Simulation summary

BiAs3S6 (P21/m) | r²SCAN+rVV10 | hole effective mass along b 0.59 m_e | hole effective mass at 10° from [10−1] 0.91 m_e | hole effective mass at 9° from [101] 4.0 m_e
CoNbTe2 (P21/c) | r²SCAN+rVV10 | bulk interlayer spacing 7.35 Å | closest atomic contact between neighboring layers 3.86 Å
Cr3Nb9S16 (C2/m) | DFT-r2SCAN | ρ_calc 5.06 g/cm³ | signed distance to the hull of all other phases (positive above) 76 meV per atom | atomization energy per atom 5.32 eV/atom | electronic density of states at the Fermi level N(E_F) 0.31 per eV per atom
CeScCdH7 (Pm) | r²SCAN+rVV10 | enthalpy of formation -0.4 eV/atom
SrPdO(AsO4) (C2/c) | DFT-r2SCAN | enthalpy of formation -1.7 eV/atom
Sr2UF8 (C2/m) | r²SCAN+U | average volume of strontium atoms by Bader partitioning 15.8 Å³ | average volume of uranium atoms by Bader partitioning 15.8 Å³ | average volume of fluorine atoms by Bader partitioning 13.1 Å³
TaNbC (Pnma) | DFT-r2SCAN | Fermi-level density of states 0.19 per eV per atom
Cr2UVO8 (Cmmm) | r²SCAN+U shifted to the HSE06 gap | static refractive index n(0) 2.49 | clamped-ion dielectric permittivity ε(∞) 6.20 | real part of the complex refractive index at 589 nm 2.71 | zero-frequency electronic birefringence Δn(0) 0.308 | birefringence Δn at 589 nm 0.435 | E_onset (direct absorption, α = 1/μm) 2.54 eV
SrAl4O7 (C2/c) | r²SCAN+D3(BJ) | calculated widest band gap in the vicinity of the Fermi level 4.524 eV | calculated HOMO-LUMO energy gap ΔE_HL 4.524 eV [experimental value: SrAl4O7 (C2/c): optical gap 5.11 eV (powder, doped with 15% Dy3+, combustion synthesis, UV absorption)]
LaBi2Te4I(01-18) slab (R3m) | r²SCAN+rVV10 | surface energy γ 0.5 J m-2
PdTe2Se4I2 (P-1) | r²SCAN+rVV10 | calculated E_g (direct) 1.01 eV | calculated band gap including spin-orbit coupling 0.98 eV
Ru3O4 (P-1) | DFT-r2SCAN | ρ_calc 8.02 g/cm³ | signed distance to the hull of all other phases (positive above) 89 meV per atom | atomization energy per atom 5.26 eV/atom | electronic density of states at the Fermi level N(E_F) 0.43 per eV per atom
Hf5Mn4Fe (P4/mmm) | r²SCAN + SOC | Fe orbital magnetic moment (spin quantization axis along c) 0.016 μ_B | orbital moment μ_L of Fe for spins parallel to the a axis 0.003 μ_B
Li4Ca2MgSi2N6 (C2/m) | DFT-r2SCAN | volume 11 Å³ per atom
Ba3InSe4Br (I4/mcm), N substituting for Se, in the growth limit that most favours this defect | r²SCAN+rVV10 with HSE06 band edges | midgap formation energy 3.23 eV
Na4Pd3RhO8 (C2/m) | DFT-HSE06 | magnitude of the largest Rh magnetic moment within atomic spheres 0.58 μ_B